According to DFT (r2SCAN), the monoclinic Ti<sub>8</sub>S<sub>3</sub> (001) surface [C2/m] (top layer S, then Ti) has a work function of 3.5 eV.
According to r2SCAN+rVV10, the orthorhombic PbBr<sub>2</sub> (101) surface (top layer Br, then Pb, from the bulk band edges) has a surface electron affinity of 3.5 eV.
According to DFT (r2SCAN), tetragonal CuGdLiTe<sub>4</sub> [P4/nmm] has a volume of 27 Å³ per atom.
At the r2SCAN + SOC level, conduction electrons in orthorhombic GaLaOS<sub>2</sub> [Pbcm] shows a Seebeck coefficient at 600 K (doping 1e+18 per cm³) of -575 μV/K, a Seebeck coefficient at 600 K (doping 1e+19 per cm³) of -378 μV/K, a Seebeck coefficient at 600 K (doping 1e+20 per cm³) of -191 μV/K and a Seebeck coefficient at 600 K (doping 1e+21 per cm³) of -55 μV/K.
At the r2SCAN+U+rVV10 level, monoclinic InMnCaBr<sub>5</sub> [C2/c] shows a band centre from the valence band top (filled shells, Br 4p) of -2.16 eV.
At the DFT (r2SCAN) level, orthorhombic Cu<sub>2</sub>BaP<sub>4</sub> [Fddd] shows an electrons per atom (filled shells, Ba 5p) of 6.0, a band centre from the Fermi level (filled shells, Ba 5p) of -13.69 eV, an electrons per atom (filled shells, Cu 3d) of 9.7, a band centre from the Fermi level (filled shells, Cu 3d) of -3.56 eV, an electrons per atom (filled shells, P 3p) of 3.9 and a band centre from the Fermi level (filled shells, P 3p) of -4.42 eV.
At the MACE-MPA-0+D3(BJ) (machine-learned potential) level, a S substitutional on O (S<sub>O</sub>) in 2H-AlCuO<sub>2</sub> [P6<sub>3</sub>/mmc] (1 in 16) shows a substitution energy of 4.5 eV.
At the PET-OMAD-S (machine-learned potential) level, Ba2ZrO4 [I4/mmm] (on the lattice of Ba2AlO4) shows a bulk modulus of 211 GPa.